Computed values

Sr3LaMg4 in P4/mmm, #123 by r2SCAN => reflectance trough wavelength 410 nm, minimum reflectance of the dip 51 %
TiRhZn in P-3m1, #164 by r2SCAN => reflectance trough wavelength 440 nm, minimum reflectance of the dip 46 %
SrScIn4O8 in R3m, #160 by r2SCAN => reflectance trough wavelength 630 nm, minimum reflectance of the dip 4 %
Sr2AlO4 in I4/mmm, #139 by r2SCAN => reflectance trough wavelength 600 nm, minimum reflectance of the dip 13 %
SrYGe3 in Cmcm, #63 by r2SCAN => reflectance trough wavelength 510 nm, minimum reflectance of the dip 41 %
BaBi2Sb in C2/m, #12 by r2SCAN+rVV10 => reflectance trough wavelength 540 nm, minimum reflectance of the dip 53 %
Y2RuIr in P4/mmm, #123 by r2SCAN => reflectance trough wavelength 400 nm, minimum reflectance of the dip 35 %
Y2Ni4SnGe3 in P-4m2, #115 by r2SCAN => reflectance trough wavelength 420 nm, minimum reflectance of the dip 37 %